Computed values

CsRb₂K₂ReO₆ (C2/m, no. 12)
functional: r2SCAN + spin-orbit coupling
valence-band spin splitting Δv: 0.00 meV
spin-splitting parameter α of the valence band: 0.00 eV Å
conduction-electron spin splitting: 0.00 meV
spin-splitting coefficient α for conduction electrons: 0.00 eV Å

AuInGeS3 (Cmcm)
functional: r2SCAN + spin-orbit coupling
valence-band spin splitting Δv: 0.00 meV
spin-splitting parameter α of the valence band: 0.00 eV Å
conduction-electron spin splitting: 0.00 meV
spin-splitting coefficient α for conduction electrons: 0.00 eV Å

CsAg₂BrCl₂ (P2₁/m, no. 11)
functional: r2SCAN + spin-orbit coupling
valence-band spin splitting Δv: 0.00 meV
spin-splitting parameter α of the valence band: 0.00 eV Å
conduction-electron spin splitting: 0.00 meV
spin-splitting coefficient α for conduction electrons: 0.00 eV Å

CaCdPH (P63mc)
functional: r2SCAN + spin-orbit coupling
valence-band spin splitting Δv: 24 meV
conduction-electron spin splitting: 0.00 meV
spin-splitting coefficient α for conduction electrons: 0.09 eV Å

RbLaTeCl2 (Cmcm)
functional: r2SCAN + spin-orbit coupling
valence-band spin splitting Δv: 0.00 meV
spin-splitting parameter α of the valence band: 0.00 eV Å
conduction-electron spin splitting: 0.00 meV
spin-splitting coefficient α for conduction electrons: 0.00 eV Å

K₂HgSnI₄ (C2/m, no. 12)
functional: r2SCAN + spin-orbit coupling
valence-band spin splitting Δv: 0.00 meV
spin-splitting parameter α of the valence band: 0.00 eV Å
conduction-electron spin splitting: 0.00 meV
spin-splitting coefficient α for conduction electrons: 0.00 eV Å

LaBi₇Ti₆O₂₄ (P1, no. 1)
functional: r2SCAN + spin-orbit coupling
valence-band spin splitting Δv: 9 meV
spin-splitting parameter α of the valence band: 0.06 eV Å
conduction-electron spin splitting: 41 meV
spin-splitting coefficient α for conduction electrons: 0.47 eV Å

Mg(HSO₄)₂ (P2₁/c, no. 14)
functional: r2SCAN + spin-orbit coupling
valence-band spin splitting Δv: 0.00 meV
spin-splitting parameter α of the valence band: 0.00 eV Å
conduction-electron spin splitting: 0.00 meV
spin-splitting coefficient α for conduction electrons: 0.00 eV Å

C₇H₁₀FO₇PS (P1̄, no. 2)
functional: r2SCAN + spin-orbit coupling
valence-band spin splitting Δv: 0.00 meV
spin-splitting parameter α of the valence band: 0.00 eV Å
conduction-electron spin splitting: 0.00 meV
spin-splitting coefficient α for conduction electrons: 0.00 eV Å

C₁₂H₈Ca₂O₆ (P2₁/c, no. 14)
functional: r2SCAN + spin-orbit coupling
valence-band spin splitting Δv: 0.00 meV
spin-splitting parameter α of the valence band: 0.00 eV Å
conduction-electron spin splitting: 0.00 meV
spin-splitting coefficient α for conduction electrons: 0.00 eV Å

Rb₂PoI₆ (I4/m, no. 87)
functional: r2SCAN + spin-orbit coupling
valence-band spin splitting Δv: 0.00 meV
spin-splitting parameter α of the valence band: 0.00 eV Å
conduction-electron spin splitting: 0.00 meV
spin-splitting coefficient α for conduction electrons: 0.00 eV Å

RbKCeCl₆ (P3̄1c, no. 163)
functional: r2SCAN + spin-orbit coupling
valence-band spin splitting Δv: 0.00 meV
spin-splitting parameter α of the valence band: 0.00 eV Å
conduction-electron spin splitting: 0.00 meV
spin-splitting coefficient α for conduction electrons: 0.00 eV Å

Rb₃LaBr₆ (P2₁/c, no. 14)
functional: r2SCAN + spin-orbit coupling
valence-band spin splitting Δv: 0.00 meV
spin-splitting parameter α of the valence band: 0.00 eV Å
conduction-electron spin splitting: 0.00 meV
spin-splitting coefficient α for conduction electrons: 0.00 eV Å

BaSn(SO4)2 (P-3)
functional: r2SCAN + spin-orbit coupling
valence-band spin splitting Δv: 0.00 meV
spin-splitting parameter α of the valence band: 0.00 eV Å
conduction-electron spin splitting: 0.00 meV
spin-splitting coefficient α for conduction electrons: 0.00 eV Å

Fr₃ZnH₅ (I4/mcm, no. 140)
functional: r2SCAN + spin-orbit coupling
valence-band spin splitting Δv: 0.00 meV
spin-splitting parameter α of the valence band: 0.00 eV Å
conduction-electron spin splitting: 0.00 meV
spin-splitting coefficient α for conduction electrons: 0.00 eV Å

CaZr(PO₄)₂ (Pnma, no. 62)
functional: r2SCAN + spin-orbit coupling
valence-band spin splitting Δv: 0.00 meV
spin-splitting parameter α of the valence band: 0.00 eV Å
conduction-electron spin splitting: 0.00 meV
spin-splitting coefficient α for conduction electrons: 0.00 eV Å

LiVRhGa (F4̄3m, no. 216)
functional: r2SCAN + spin-orbit coupling
valence-band spin splitting Δv: 43 meV
conduction-electron spin splitting: 0.00 meV

Sr₄HfN₄ (P1̄, no. 2)
functional: r2SCAN + spin-orbit coupling
valence-band spin splitting Δv: 0.00 meV
spin-splitting parameter α of the valence band: 0.00 eV Å
conduction-electron spin splitting: 0.00 meV
spin-splitting coefficient α for conduction electrons: 0.00 eV Å

YMoN3 (Cmcm)
functional: r2SCAN + spin-orbit coupling
valence-band spin splitting Δv: 0.00 meV
spin-splitting parameter α of the valence band: 0.00 eV Å
conduction-electron spin splitting: 0.00 meV
spin-splitting coefficient α for conduction electrons: 0.00 eV Å